At the r²SCAN level, VNiH3 (space group Cmcm) shows a maximum magnetic moment on an individual atom of 1.29 μB, a magnetic polarization J of 0.00 T and an absolute spin polarisation at the Fermi level of 0.00 %.

According to r2SCAN+rVV10, Na2TiSe3 (space group C2/m, No. 12) has a heat of formation of -1.35 eV atom⁻¹.

According to r2SCAN+rVV10, Ca2LaInN (space group P4/mmm, No. 123) has a CIELAB lightness of 67, a CIE 1976 a* coordinate of -1, a color parameter b* of -3 and a C*ab of 3.

At the r2SCAN+U+rVV10 level, TlAgCoBr4 (space group I-4) shows a hole effective mass in the ab plane of 2.2 mₑ and a hole mass parallel to the c-axis of 9.1 mₑ.

According to HSE06 with spin–orbit coupling, cubic trizirconium tetranitride has an intrinsic thermopower at 900 K of -288 μV/K.

According to r²SCAN, Ca3SnSe4 (space group P4/mmm) has an elastic constant C33 of 118.0 GPa, an elastic constant C44 of 23.13 GPa, a Hill-averaged Poisson ratio of 0.239, a longitudinal wave speed cL in a polycrystal of 4.720 km/s, an aggregate shear-wave velocity VS of 2.763 km/s and a ΘD (elastic) of 305.4 K.

At the r2SCAN+rVV10 level, NaReBr6 (space group C2/m, No. 12) shows a D(EF) of 0.46 per eV per atom.

According to PBEsol, CuPt-ordered Ga0.5Al0.5As (space group R3m, No. 160) has a shear modulus μ of 41 GPa and a Young modulus of 103 GPa.

At the HSE06 level, LiV2O5 (space group Pnma, No. 62) shows a theoretical minimum vertical gap between the valence and conduction bands of 2.22 eV.

At the r²SCAN level, ordered Mg0.5Zn0.5Rh (space group P4/mmm, No. 123) shows a stiffness coefficient c11 of 270 GPa, a stiffness coefficient c12 of 83.9 GPa, a stiffness coefficient c13 of 125 GPa, a stiffness coefficient c33 of 225 GPa, a stiffness coefficient c44 of 95.4 GPa and a stiffness coefficient c66 of 52.6 GPa.

According to r²SCAN, SrLa5Al3 (space group P63/mcm, No. 193) has a volume-normalized absorption cross section of a small nanosphere in water (400–700 nm) of 19 μm²/μm³ and a volume-normalized absorption cross section of a small nanosphere in water (700–1350 nm) of 4.5 μm²/μm³.

At the r2SCAN+U level, CsFePO4·6H2O (space group P1, No. 1) shows a ΔE to next VB (same spin) of 1.92 eV and an energy offset to the valence-band maximum of the other spin channel of 1.46 eV.

According to r²SCAN, hexagonal perovskite Ba3DyRu2O9 has a mean Ba Bader volume of 22.8 Å^3, a mean Dy Bader volume of 12.7 Å^3, a mean Ru Bader volume of 9.9 Å^3 and a mean O Bader volume of 13.1 Å^3.

At the r²SCAN level, BaIn3Al (space group I4mm, No. 107) (remark: metallic, and in good metals electrons carry most of the heat) shows an electronic thermal conductivity from the Wiedemann–Franz law at room temperature of 35 W/(m·K), a bulk/shear modulus ratio of 1.79, a longitudinal acoustic velocity of 3.59 km/s, a shear wave velocity of 2.03 km/s, a mean sound speed of 2.26 km/s, a Debye temp. of 221 K and a κph,min of 0.46 W/(m·K).

According to r2SCAN+D3(BJ), Zr5In (space group Cmmm, No. 65) (remark: doubtful: it includes the strain energy of another functional's geometry) has a heat of formation of -0.19 eV atom⁻¹.

According to HSE06 with spin–orbit coupling, electrons in Ca2Bi (space group I4/mmm) has a maximum power factor divided by relaxation time at room temperature of 6.7 ×10¹⁰ W/(m K² s), a maximum power factor divided by relaxation time at 600 K of 14 ×10¹⁰ W/(m K² s) and a maximum power factor divided by relaxation time at 900 K of 25 ×10¹⁰ W/(m K² s).